Computed values

Within r2SCAN, CoHf4P (P4/nbm) is found to have a formation enthalpy of -0.64 eV per atom.